First-principles data

AlScCaSiO$_{6}$ in C2, free holes by HSE06 + spin-orbit coupling (remark: The holes are so heavy that they may hop rather than move in bands, which the calculation assumes) => Seebeck coefficient at 900 K (doping 1e+18 per cm³) 812 μV/K, Seebeck coefficient at 900 K (doping 1e+19 per cm³) 614 μV/K, Seebeck coefficient at 900 K (doping 1e+20 per cm³) 415 μV/K, Seebeck coefficient at 900 K (doping 1e+21 per cm³) 214 μV/K
SnCuSbSe$_{3}$ in P2$_{1}$/m, free holes by HSE06 + spin-orbit coupling => Seebeck coefficient at 900 K (doping 1e+18 per cm³) 80 μV/K, Seebeck coefficient at 900 K (doping 1e+19 per cm³) 370 μV/K, Seebeck coefficient at 900 K (doping 1e+20 per cm³) 254 μV/K, Seebeck coefficient at 900 K (doping 1e+21 per cm³) 98 μV/K
GaIn$_{3}$P$_{4}$ in P$\bar{4}$3m, free holes by r²SCAN + spin-orbit coupling => Seebeck coefficient at 900 K (doping 1e+18 per cm³) 694 μV/K, Seebeck coefficient at 900 K (doping 1e+19 per cm³) 498 μV/K, Seebeck coefficient at 900 K (doping 1e+20 per cm³) 303 μV/K, Seebeck coefficient at 900 K (doping 1e+21 per cm³) 128 μV/K
Al11O15N in P1, holes by r²SCAN + spin-orbit coupling => Seebeck coefficient at 900 K (doping 1e+18 per cm³) 810 μV/K, Seebeck coefficient at 900 K (doping 1e+19 per cm³) 612 μV/K, Seebeck coefficient at 900 K (doping 1e+20 per cm³) 414 μV/K, Seebeck coefficient at 900 K (doping 1e+21 per cm³) 217 μV/K
Mo$_{3}$MgS$_{4}$ in P$\bar{1}$, free holes by HSE06 + spin-orbit coupling => Seebeck coefficient at 900 K (doping 1e+18 per cm³) 764 μV/K, Seebeck coefficient at 900 K (doping 1e+19 per cm³) 566 μV/K, Seebeck coefficient at 900 K (doping 1e+20 per cm³) 368 μV/K, Seebeck coefficient at 900 K (doping 1e+21 per cm³) 175 μV/K
InCu$_{2}$BS$_{4}$ in I$\bar{4}$, free holes by r²SCAN + spin-orbit coupling => Seebeck coefficient at 900 K (doping 1e+18 per cm³) 826 μV/K, Seebeck coefficient at 900 K (doping 1e+19 per cm³) 629 μV/K, Seebeck coefficient at 900 K (doping 1e+20 per cm³) 430 μV/K, Seebeck coefficient at 900 K (doping 1e+21 per cm³) 232 μV/K
AgInTeSe in Cc, holes by HSE06 + spin-orbit coupling => Seebeck coefficient at 900 K (doping 1e+18 per cm³) 549 μV/K, Seebeck coefficient at 900 K (doping 1e+19 per cm³) 436 μV/K, Seebeck coefficient at 900 K (doping 1e+20 per cm³) 251 μV/K, Seebeck coefficient at 900 K (doping 1e+21 per cm³) 107 μV/K
gray As, electron transport by HSE06 + spin-orbit coupling => Seebeck coefficient at 900 K (doping 1e+18 per cm³) 14 μV/K, Seebeck coefficient at 900 K (doping 1e+19 per cm³) 14 μV/K, Seebeck coefficient at 900 K (doping 1e+20 per cm³) 10 μV/K, Seebeck coefficient at 900 K (doping 1e+21 per cm³) -61 μV/K
GaOF in P41212, electrons by r²SCAN + spin-orbit coupling => Seebeck coefficient at 900 K (doping 1e+18 per cm³) -510 μV/K, Seebeck coefficient at 900 K (doping 1e+19 per cm³) -314 μV/K, Seebeck coefficient at 900 K (doping 1e+20 per cm³) -136 μV/K
Al$_{2}$SeO$_{6}$ in Pnnm, free holes by r²SCAN + spin-orbit coupling => Seebeck coefficient at 900 K (doping 1e+18 per cm³) 730 μV/K, Seebeck coefficient at 900 K (doping 1e+19 per cm³) 532 μV/K, Seebeck coefficient at 900 K (doping 1e+20 per cm³) 335 μV/K, Seebeck coefficient at 900 K (doping 1e+21 per cm³) 151 μV/K
SnBiAgS$_{3}$ in P2$_{1}$/m, electron transport by HSE06 + spin-orbit coupling => Seebeck coefficient at 900 K (doping 1e+18 per cm³) -686 μV/K, Seebeck coefficient at 900 K (doping 1e+19 per cm³) -505 μV/K, Seebeck coefficient at 900 K (doping 1e+20 per cm³) -310 μV/K, Seebeck coefficient at 900 K (doping 1e+21 per cm³) -130 μV/K
Ca$_{3}$SrGe$_{2}$ in Pmc2$_{1}$, free holes by r²SCAN + spin-orbit coupling (remark: The undoped crystal's own electrons and holes change the coefficient by 10 μV/K or more up to 10¹⁸ per cm³ at 600 K and up to 10¹⁹ at 900 K, and the second set's often at heavier doping and lower temperature too. Those values, of which some even have their sign reversed, hang on the gap, and on giving electrons and holes the same relaxation time. r2SCAN usually makes a gap too narrow. HSE06 gives these bands a gap of 0.81 eV) => Seebeck coefficient at 900 K (doping 1e+18 per cm³) -128 μV/K, Seebeck coefficient at 900 K (doping 1e+19 per cm³) 410 μV/K, Seebeck coefficient at 900 K (doping 1e+20 per cm³) 297 μV/K, Seebeck coefficient at 900 K (doping 1e+21 per cm³) 133 μV/K
C$_{14}$H$_{16}$N$_{14}$Zn in C2/m, free holes by r²SCAN + spin-orbit coupling (remark: The holes are so heavy that they may hop rather than move in bands, which the calculation assumes) => Seebeck coefficient at 900 K (doping 1e+18 per cm³) 768 μV/K, Seebeck coefficient at 900 K (doping 1e+19 per cm³) 570 μV/K, Seebeck coefficient at 900 K (doping 1e+20 per cm³) 371 μV/K, Seebeck coefficient at 900 K (doping 1e+21 per cm³) 167 μV/K
Zn$_{3}$Ba$_{2}$As$_{2}$O$_{2}$ in I4/mmm, electron transport by r²SCAN + spin-orbit coupling (remark: The undoped crystal's own electrons and holes change the coefficient by 10 μV/K or more up to 10¹⁸ per cm³ at 600 K and up to 10¹⁹ at 900 K, and the second set's often at heavier doping and lower temperature too. Those values hang on the gap, and on giving electrons and holes the same relaxation time. r2SCAN usually makes a gap too narrow. HSE06 gives these bands a gap of 0.96 eV) => Seebeck coefficient at 900 K (doping 1e+18 per cm³) -263 μV/K, Seebeck coefficient at 900 K (doping 1e+19 per cm³) -313 μV/K, Seebeck coefficient at 900 K (doping 1e+20 per cm³) -143 μV/K
K2TiF6 (potassium fluorotitanate) in P6_3mc, electrons as charge carriers by r²SCAN + spin-orbit coupling (remark: The electrons are so heavy that they may hop rather than move in bands, which the calculation assumes) => Seebeck coefficient at 900 K (doping 1e+18 per cm³) -923 μV/K, Seebeck coefficient at 900 K (doping 1e+19 per cm³) -725 μV/K, Seebeck coefficient at 900 K (doping 1e+20 per cm³) -526 μV/K, Seebeck coefficient at 900 K (doping 1e+21 per cm³) -326 μV/K
InSe$_{3}$ in P1, electron transport by HSE06 + spin-orbit coupling => Seebeck coefficient at 900 K (doping 1e+18 per cm³) -607 μV/K, Seebeck coefficient at 900 K (doping 1e+19 per cm³) -411 μV/K, Seebeck coefficient at 900 K (doping 1e+20 per cm³) -221 μV/K, Seebeck coefficient at 900 K (doping 1e+21 per cm³) -67 μV/K
AlZr$_{3}$C$_{2}$ MAX phase, electron transport by HSE06 + spin-orbit coupling => Seebeck coefficient at 900 K (doping 1e+21 per cm³) 12 μV/K
triclinic Ca$_{5}$As$_{3}$O$_{12}$F apatite, electron transport by r²SCAN + spin-orbit coupling => Seebeck coefficient at 900 K (doping 1e+18 per cm³) -548 μV/K, Seebeck coefficient at 900 K (doping 1e+19 per cm³) -351 μV/K, Seebeck coefficient at 900 K (doping 1e+20 per cm³) -168 μV/K
SrGe3S4 in Pm, holes by HSE06 + spin-orbit coupling => Seebeck coefficient at 900 K (doping 1e+18 per cm³) 645 μV/K, Seebeck coefficient at 900 K (doping 1e+19 per cm³) 455 μV/K, Seebeck coefficient at 900 K (doping 1e+20 per cm³) 260 μV/K, Seebeck coefficient at 900 K (doping 1e+21 per cm³) 92 μV/K
Ho(OH)3 in P63/m, electrons by HSE => Seebeck coefficient at 900 K (doping 1e+18 per cm³) -564 μV/K, Seebeck coefficient at 900 K (doping 1e+19 per cm³) -366 μV/K, Seebeck coefficient at 900 K (doping 1e+20 per cm³) -181 μV/K
PdZnTeO$_{6}$ in P$\bar{3}$1c, free holes by HSE06 + spin-orbit coupling => Seebeck coefficient at 900 K (doping 1e+18 per cm³) 854 μV/K, Seebeck coefficient at 900 K (doping 1e+19 per cm³) 656 μV/K, Seebeck coefficient at 900 K (doping 1e+20 per cm³) 457 μV/K, Seebeck coefficient at 900 K (doping 1e+21 per cm³) 258 μV/K
ZnPd$_{5}$Se in P4/mmm, electron transport by r²SCAN + spin-orbit coupling (remark: The undoped crystal's own electrons and holes change the coefficient by 10 μV/K or more up to 10²¹ per cm³ at 300 K, up to 10²¹ at 600 K and up to 10²¹ at 900 K, and the second set's often at heavier doping and lower temperature too. Those values, of which some even have their sign reversed, hang on the overlap, and on giving electrons and holes the same relaxation time. r2SCAN can close a real gap. HSE06 gives these bands no gap) => Seebeck coefficient at 900 K (doping 1e+18 per cm³) 36 μV/K, Seebeck coefficient at 900 K (doping 1e+19 per cm³) 36 μV/K, Seebeck coefficient at 900 K (doping 1e+20 per cm³) 36 μV/K, Seebeck coefficient at 900 K (doping 1e+21 per cm³) 35 μV/K
Cd$_{3}$Mg$_{2}$Se$_{5}$ in I$\bar{4}$m2, free holes by HSE06 + spin-orbit coupling => Seebeck coefficient at 900 K (doping 1e+18 per cm³) 693 μV/K, Seebeck coefficient at 900 K (doping 1e+19 per cm³) 495 μV/K, Seebeck coefficient at 900 K (doping 1e+20 per cm³) 302 μV/K, Seebeck coefficient at 900 K (doping 1e+21 per cm³) 137 μV/K
Sr2Bi3 in Pnna, electrons by r²SCAN + spin-orbit coupling (remark: The undoped crystal's own electrons and holes change the coefficient by 10 μV/K or more up to 10²¹ per cm³ at 300 K, up to 10²¹ at 600 K and up to 10²¹ at 900 K, and the second set's often at heavier doping and lower temperature too. Those values hang on the overlap, and on giving electrons and holes the same relaxation time. r2SCAN can close a real gap. HSE06 gives these bands no gap) => Seebeck coefficient at 900 K (doping 1e+18 per cm³) -18 μV/K, Seebeck coefficient at 900 K (doping 1e+19 per cm³) -18 μV/K, Seebeck coefficient at 900 K (doping 1e+20 per cm³) -18 μV/K, Seebeck coefficient at 900 K (doping 1e+21 per cm³) -11 μV/K